Calculated properties

formula & space group & functional & result \\
\hline
NbAlO$_4$ & P2/c, no. 13 & r2SCAN & high-frequency relative permittivity 4.64; lowest zone-center optical phonon frequency 156 cm-1; max. Gamma-point phonon frequency (incl. LO/TO splitting) 875 cm-1; mean wavenumber of the polar vibrational modes 282 cm-1 \\
Th$_2$Se$_5$ & Pbcn, no. 60 & r2SCAN & high-frequency relative permittivity 19.11; lowest zone-center optical phonon frequency 38 cm-1; max. Gamma-point phonon frequency (incl. LO/TO splitting) 228 cm-1; combined spectral width of the hyperbolic regions 101 cm-1; ω$_{min}$ of the polar optical modes 47 cm-1 \\
MgCl$_2$O$_4$ & C2/c, no. 15 & r2SCAN & high-frequency relative permittivity 2.78 \\
TlLiCl$_4$ & I$\bar{4}$, no. 82 & r2SCAN & high-frequency relative permittivity 3.14 \\
CuLuPbSe$_2$S & Pnma, no. 62 & r2SCAN & high-frequency relative permittivity 8.59; lowest zone-center optical phonon frequency 22 cm-1; max. Gamma-point phonon frequency (incl. LO/TO splitting) 278 cm-1 \\
ReNbO$_6$ & R3, no. 146 & r2SCAN & high-frequency relative permittivity 5.73; lowest optic-mode frequency ω$_{opt}$,min 54 cm-1; max. Gamma-point phonon frequency (incl. LO/TO splitting) 1033 cm-1; spectral width with ε′ < 0 between 770 and 1250 cm⁻¹ 136 cm-1 \\
Bi2HgSe2Br4 & P21/c & PBEsol & high-frequency relative permittivity 7.51; lowest zone-center optical phonon frequency -16 cm-1; max. Gamma-point phonon frequency (incl. LO/TO splitting) 241 cm-1 \\
Au4I3Cl & Cmm2 & r2SCAN & high-frequency relative permittivity 6.20 \\
GaCsTe$_2$ & I4/mcm, no. 140 & r2SCAN & high-frequency relative permittivity 6.05 \\
ScTlTe$_2$ & R$\bar{3}$m, no. 166 & r2SCAN & high-frequency relative permittivity 11.04 \\
cryolite-type YNa$_3$Cl$_6$ & - & r2SCAN & high-frequency relative permittivity 2.65; lowest optic-mode frequency ω$_{opt}$,min -15 cm-1; max. Gamma-point phonon frequency (incl. LO/TO splitting) 313 cm-1 \\
GeOsS & Pmn2$_1$, no. 31 & r2SCAN & high-frequency relative permittivity 17.15; lowest zone-center optical phonon frequency 121 cm-1; max. Gamma-point phonon frequency (incl. LO/TO splitting) 446 cm-1 \\